Simulation summary

Gd1 O4 V2 (No. 62) by r²SCAN -> rigidity modulus 94 GPa, Young's modulus of elasticity 241 GPa
Co1 La1 Sr1 (No. 63) by r²SCAN -> formation energy per atom 0.11 eV/atom
Al1 Ga1 In1 Sb3 (No. 156) by PBEsol -> Voigt–Reuss–Hill shear modulus 25.28 GPa, VRH Young's modulus 64.60 GPa, elastic stiffness coefficient c11 85.86 GPa, elastic stiffness coefficient c12 32.24 GPa, elastic stiffness coefficient c13 26.73 GPa, elastic stiffness coefficient c33 92.82 GPa
Ca2 In1 Rh4 Sb3 (No. 115) by r²SCAN -> optical dielectric constant (real part, 633 nm) -3.9, absorptive part ε2 of the complex permittivity for 633 nm light 12
Ag1 Cu1 Ge1 Se4 Zn1 (No. 82), (213) slab by r2SCAN+rVV10 (remark: may be polar) -> surface energy σ 0.59 J m-2
TlBr2I (P63/mmc) by SCAN+rVV10 -> computed largest Eg near the Fermi energy 1.915 eV, computed gap between the highest occupied and lowest unoccupied levels 1.915 eV
Fr1 H1 Tl1 (No. 166) by r2SCAN+rVV10 -> 400–700 nm absorption cross section per volume of a sphere in water in the small-particle limit 26 μm²/μm³, 700–1350 nm absorption cross section per volume of a sphere in water in the small-particle limit 5.8 μm²/μm³
Mg2 Pb3 S2 Se3 (No. 44), -1.5% strain applied along the [100] axis by PBEsol -> mh* (harmonic average over directions) 0.290 m_e, strain energy 1.332 meV/atom, applied uniaxial stress (σ > 0 for tension) -1.142 GPa
MgSnSb2 (I-42d), Mg on Sn's site by r2SCAN+rVV10 with HSE06 band edges (remark: further charges may be stable) -> number of unpaired electrons in the -1 charge state 1, number of unpaired electrons in the -2 charge state 0.00
full-Heusler ScCo2Sn, under 10 GPa by PBEsol -> wavenumber of the lowest-lying optical phonon at the Brillouin zone centre (negative if imaginary) 209.5 1/cm
C1 Ge1 Mn1 Sc2 (No. 123) by r²SCAN -> bulk modulus 109 GPa
Ta10 W1 (No. 12), (001) slab, 6.2 Å thick film by PET-OMat-S (machine-learned potential) -> surface energy σ 2.64 J m-2
Cu1 S1 Te1 Y1 (No. 166) by HSE12 -> computed Eg^dir 2.524 eV, mh* (harmonic average over directions) 0.447 m_e, elastic stiffness coefficient c11 95.10 GPa, elastic stiffness coefficient c12 55.86 GPa, elastic stiffness coefficient c13 45.41 GPa, elastic stiffness coefficient c33 103.4 GPa
As1 Ca1 Ni1 (No. 187) by r²SCAN -> solar absorptance of an opaque sample 49 %, visible transmittance T_vis at a film thickness of 10 nm 51 %, width of the hyperbolic region 0.58 eV, interband ε2 averaged over 800–2500 nm 13
P21/c SrNb2O6(010) on Pnma GeSe(001) by r2SCAN+rVV10 -> ideal work of separation (W_sep) 0.453 J m-2, minimum interfacial distance 1.97 Å, interface dipole (ID) -0.108 eV
Al3 Fe1 Y10 (No. 194) by r²SCAN -> N_4d(EF) of Y in states/(eV·Y atom) 0.75, N_3d(EF) of Fe in states/(eV·Fe atom) 0.46, N_3p(EF) of Al in states/(eV·Al atom) 0.36
chalcopyrite-type BeSiP2, temp. 300 K by r²SCAN -> frequency ω at which the normalized cumulative κL reaches 50% 84 1/cm, frequency ω at which the normalized cumulative κL reaches 90% 203 1/cm
Al1 Au1 C2 Mn4 (No. 187) by r²SCAN -> formation energy per atom -0.15 eV/atom
Hf1 Mo1 S2 (No. 160) by rev-vdW-DF2 -> crystallographic density Dx 7.34 g cm⁻³, energy above the convex hull of competing phases 465 meV/atom, N(EF) 0.24 per eV per atom
Ca2AsI (R-3m) by r2SCAN+rVV10 -> computed direct band gap 2.10 eV
Ti2FeCo9 (P4/mmm) by optPBE-vdW -> electronic density of states near the Fermi level (within about 0.4 eV) 1.336 states/eV per atom, spin polarization near the Fermi level -7.06 %, maximum atom-resolved spin moment 2.340 μ_B
antifluorite potassium hexachloroplatinate (No. 225), chlorine vacancy (VCl) by r2SCAN+rVV10 with HSE06 band edges -> (1+/0) charge transition level above the VBM 1.16 eV, (1+/0) charge transition level below the CBM 1.91 eV, (0/1-) charge transition level above the VBM 2.84 eV, (0/1-) charge transition level below the CBM 0.23 eV
Ba3 Ir1 La1 O6 (No. 167), electron carriers by HSE06 + SOC -> peak relaxation-time-normalized power factor at room temperature 8.0 ×10¹⁰ W/(m K² s), peak relaxation-time-normalized power factor at 600 K 19 ×10¹⁰ W/(m K² s), peak relaxation-time-normalized power factor at 900 K 28 ×10¹⁰ W/(m K² s)
TiNb2B2 (P4/mbm) by r²SCAN -> electron-phonon coupling strength 0.41, share of the total EPC constant due to the three lowest-frequency phonon branches 15 %, superconducting Tc 0.69 K, Tc^aniso 0.83 K, superconducting transition temperature from the McMillan formula 0.77 K, Allen–Dynes Tc 0.79 K